Calculated properties

formula	space group	theory	calculated lowest direct bandgap [eV]
rhombohedral ZnAlPTe	No. 160	LC-ωPBE	6.729